cubic RbPbBr3 [Pm-3m] by PBEsol -> unit-cell volume 202.0 Å³, number of formula units Z 1, volume per atom 40.40 Å³
Y4Cd4AlGa3 [Imm2] by PBEsol -> conventional cell volume 521.4 Å³, number of formula units Z 2, volume per atom 21.73 Å³
AuGe$_{5}$Se$_{4}$ [#139] by r²SCAN -> cell volume V 426.0 Å³, number of formula units Z 2, volume per atom 21.30 Å³
Sr3CaCu2O6 [Cm] by r²SCAN+U -> volume of the unit cell 335.8 Å³, number of formula units Z 2
Mg$_{2}$BeHg$_{3}$Se$_{3}$Te$_{3}$ [#8] by HISS -> volume of the conventional unit cell 687.5 Å³, number of formula units Z 2
HfSi3C4 [P3m1] by PET-MAD-S 1.6 (machine-learned potential) -> unit cell volume (16 atoms) 187.1 Å³
Mg4RhNi2Ag [R-3m] by PBEsol -> unit cell volume (hexagonal axes, 24 atoms) 356.9 Å³
NiSi$_{3}$P$_{4}$ [#121] by SevenNet-0 (machine-learned potential) -> cell volume (Z = 2) 282.9 Å³, volume per atom 17.68 Å³
KRu$_{2}$P$_{2}$ [#139] by r²SCAN -> unit-cell volume 202.2 Å³, number of atoms in the cell 10
CsIrSi [#129] by PBE -> cell volume 214.9 Å³, number of atoms in the cell 6
Cu2PF [C2/m] by r²SCAN+rVV10 -> volume of the unit cell 1868 Å³, number of formula units Z 36
CuMg$_{6}$ZnO$_{8}$ [#123] by r²SCAN+U -> cell volume 149.8 Å³, number of formula units Z 1
cuprite-type silver oxide by PBEsol -> volume of the conventional unit cell (Z = 2) 104.3 Å³
Cs$_{2}$Pm$_{2}$PaSe$_{6}$ [#12] by r²SCAN+rVV10 -> cell volume (22 atoms) 795.3 Å³
Sr2Sc2Sn2O [I4/mmm] by r²SCAN+rVV10 -> unit cell volume (14 atoms) 349.0 Å³, volume per atom 24.93 Å³
TlLa$_{8}$Ga$_{3}$N$_{12}$ [#2] by r²SCAN+rVV10 -> unit cell volume 763.2 Å³, number of atoms in the cell 48, volume per atom 15.90 Å³
cubic magnesium germanide by PBEsol -> volume of the unit cell (12 atoms) 257.2 Å³
MgSnO$_{2}$ [#156] by MACE-MPA-0 (machine-learned potential) -> conventional cell volume (16 atoms) 286.4 Å³, volume per atom 17.90 Å³
CSn$_{4}$ [#141] by HSE06 -> conventional cell volume 528.8 Å³, number of formula units Z 4, volume per atom 26.44 Å³
HfCuGa [#189] by PET-OMat-S (machine-learned potential) -> unit cell volume 144.9 Å³, number of atoms in the cell 9
YNiGeSi [#63] by r²SCAN -> unit cell volume (Z = 4) 268.3 Å³
RuTiSn [#194] by PBE -> volume of the unit cell (Z = 2) 101.3 Å³
MoCl$_{6}$ [#162] by LDA -> cell volume 151.8 Å³, number of formula units Z 1
alpha-TiCu$_{4}$ by PET-OMat-S (machine-learned potential) -> unit cell volume (Z = 2) 126.5 Å³
Ca2PoI2 [P-3m1] by r²SCAN+rVV10 -> unit cell volume (Z = 1) 190.8 Å³, volume per atom 38.15 Å³
rock-salt gallium nitride [#225] by r²SCAN -> unit cell volume (Z = 4) 74.96 Å³
Zn$_{2}$STe [#160] by PBE+U -> volume of the conventional unit cell (hexagonal axes) 292.5 Å³, number of formula units Z 3, volume per atom 24.38 Å³
CuAu-ordered copper gallium sulfide [#115] by HSE06 -> volume of the conventional unit cell 75.60 Å³, number of atoms in the cell 4
K$_{3}$U$_{2}$PuS$_{6}$ [#12] by r²SCAN+rVV10 -> conventional cell volume (24 atoms) 645.6 Å³
La$_{2}$AuO$_{2}$ [#139] by r²SCAN+rVV10 -> volume of the unit cell (Z = 2) 208.6 Å³
HfRh2Cu [P4/mmm] by r²SCAN -> unit cell volume (4 atoms) 58.33 Å³, volume per atom 14.58 Å³
BaPd$_{4}$Ag [#65] by r²SCAN -> unit cell volume (12 atoms) 239.2 Å³